{"compound": "scheelite yttrium lithium fluoride", "system": "temperature: 100", "method": "Boltzmann equation in the hybrid HSE06", "HSE06-BTE ⟨κl⟩ at 100 K [W/mK]": 28.23, "smallest principal value of the HSE06 BTE lattice thermal conductivity tensor at 100 K [W/mK]": 26.23, "ratio of κL along the most conductive direction to that along the least conductive at 100 K (Boltzmann transport, HSE06)": 1.23, "average phonon linewidth as a percentage of frequency at 100 K from a BTE calculation at the HSE06 level [%]": 0.40, "wave-like tunneling fraction of κL at 100 K from the Boltzmann transport equation with HSE06 [%]": 0.00}